## alpha-lithium orthoborate, cobalt atom occupying a lithium lattice site, reduced coordinates (0.01, 0.23, 0.48), position 4e
HSE06 results
(+2/+1) level relative to the valence band maximum: 0.23 eV
(+2/+1) level's depth below the conduction band minimum: 7.04 eV
(+1/0) level relative to the valence band maximum: 3.99 eV
(+1/0) level's depth below the conduction band minimum: 3.28 eV
(0/-1) level relative to the valence band maximum: 5.88 eV
(0/-1) level's depth below the conduction band minimum: 1.39 eV

## Ag2CdO4 (#88), indium atom occupying a cadmium lattice site
DD-RSH-CAM results
remark: further charges may be stable
(+1/0) level relative to the valence band maximum: 2.19 eV
(+1/0) level's depth below the conduction band minimum: 0.39 eV

## AlO6Y3 (#36), yttrium vacancy, Wyck. 8b, frac. coords. 0.19 0.39 0.04
r2SCAN with HSE06 band edges results
(-1/-2) level relative to the valence band maximum: 1.89 eV
(-1/-2) level's depth below the conduction band minimum: 4.18 eV
(-2/-3) level relative to the valence band maximum: 1.91 eV
(-2/-3) level's depth below the conduction band minimum: 4.17 eV

## GaN (gallium nitride), zinc atom occupying a gallium lattice site complexed with a boron atom occupying a gallium lattice site
HSE06 results
(0/-1) level relative to the valence band maximum: 0.54 eV
(0/-1) level's depth below the conduction band minimum: 2.65 eV

## α-Al2O3 (R-3c), C on Al's site next to N on O's site
r2SCAN results
(0/-2) level relative to the valence band maximum: 4.50 eV
(-2/-3) level relative to the valence band maximum: 6.44 eV

## BaAgSeF (P4/nmm), Se on F's site
r2SCAN with HSE06 band edges results
remark: further charges may be stable
(0/-1) level relative to the valence band maximum: 0.75 eV
(0/-1) level's depth below the conduction band minimum: 1.51 eV

## CdZnGe2P4 (I-4), V on Zn's site
HSE06 results
(+1/0) level relative to the valence band maximum: 0.78 eV
(+1/0) level's depth below the conduction band minimum: 1.06 eV

## Ca5S6Sr (#12), cobalt atom occupying a calcium lattice site, Wyck. 4h, x/a = 0, y/b = 0.17, z/c = 0.5
HSE06 results
(+1/0) level relative to the valence band maximum: 0.09 eV
(+1/0) level's depth below the conduction band minimum: 3.34 eV
(0/-1) level relative to the valence band maximum: 2.40 eV
(0/-1) level's depth below the conduction band minimum: 1.03 eV

## BaPtCl6 (C2/c), Cl vacancy, site 8f at 0.02 0.19 0.95
DD-RSH-CAM results
(+1/0) level relative to the valence band maximum: 1.76 eV
(+1/0) level's depth below the conduction band minimum: 2.88 eV
(0/-1) level relative to the valence band maximum: 3.59 eV
(0/-1) level's depth below the conduction band minimum: 1.05 eV

## langasite-type Ga5La3O14Sn, oxygen vacancy, 6g site at (0.08, 0.23, 0.76)
DD-RSH-CAM results
remark: further charges may be stable; By its imaginary polar vibration the perfect crystal would distort at 0 K, and these numbers are for the undistorted form
(+2/0) level relative to the valence band maximum: 4.17 eV
(+2/0) level's depth below the conduction band minimum: 2.46 eV

## wurtzite indium phosphide, antisite phosphorus on the indium sublattice
HSE06 results
(+2/+1) level relative to the valence band maximum: 0.91 eV
(+2/+1) level's depth below the conduction band minimum: 0.57 eV
(+1/0) level relative to the valence band maximum: 0.92 eV
(+1/0) level's depth below the conduction band minimum: 0.55 eV

## 2H-silicon, interstitial lithium
r2SCAN with HSE06 band edges results
(+1/0) level relative to the valence band maximum: 0.94 eV
(+1/0) level's depth below the conduction band minimum: 0.03 eV
expt.: Si (Fd-3m): defect level below the conduction band 0.034 eV (for Li, donor, interstitial), defect level below the conduction band 0.029 eV (for Li, donor, interstitial, ion-implanted, annealed 410 C)

## Al2Mg3O12Si3 (#230), scandium atom occupying a magnesium lattice site
r2SCAN with HSE06 band edges results
(+1/0) level relative to the valence band maximum: 5.93 eV
(+1/0) level's depth below the conduction band minimum: 1.12 eV

## karrooite (magnesium dititanate) (#63), titanium vacancy
r2SCAN with HSE06 band edges results
remark: further charges may be stable
(+2/+1) level relative to the valence band maximum: 0.58 eV
(+2/+1) level's depth below the conduction band minimum: 3.90 eV
(+1/0) level relative to the valence band maximum: 1.21 eV
(+1/0) level's depth below the conduction band minimum: 3.27 eV
(0/-1) level relative to the valence band maximum: 1.59 eV
(0/-1) level's depth below the conduction band minimum: 2.89 eV

## dolomite-type barium titanium borate, interstitial titanium
HSE06 results
remark: The perfect crystal gains by a distortion that a defect or a carrier set off in another calculation, so it is probably unstable at 0 K, and these numbers are for the undistorted form
(+4/+3) level relative to the valence band maximum: 2.26 eV
(+4/+3) level's depth below the conduction band minimum: 1.98 eV

## chalcopyrite Ga0.5Al0.5P, antisite phosphorus on the gallium sublattice
DD-RSH-CAM results
(+2/+1) level relative to the valence band maximum: 1.21 eV
(+2/+1) level's depth below the conduction band minimum: 1.19 eV
(+1/0) level relative to the valence band maximum: 1.60 eV
(+1/0) level's depth below the conduction band minimum: 0.80 eV
(0/-1) level relative to the valence band maximum: 2.16 eV
(0/-1) level's depth below the conduction band minimum: 0.24 eV